r2SCAN+rVV10 gives Cl3 S8 Sb1 (P1̄) a bulk over shear modulus of 1.78, a longitudinal sound speed of 2.70 km/s, a transverse sound speed of 1.53 km/s, a mean sound speed of 1.70 km/s, a Debye temperature of 171 K and a minimum lattice thermal conductivity of 0.36 W/(m K).

r2SCAN+rVV10 gives SnGe3S4 (Pm) (at 600 K) a frequency below which heat is carried in 100 nm grains (50%) of 60 cm-1 and a frequency below which heat is carried in 100 nm grains (90%) of 125 cm-1.

SCAN+rVV10 gives cadmium telluride (I4/mmm) a density of states within about 0.2 eV of the Fermi level of 0.270 states/eV per atom and a mean Fermi velocity of 4.931 10⁵ m/s.

r²SCAN gives Bi3 Cu3 Mg2 Mn1 (Imm2) a largest atomic moment of 4.31 μB, a magnetisation of 0.00 T, a size of the spin polarisation at Fermi level of 0.00 % and a lead of parallel spins over the best other order of -12 meV per magnetic atom.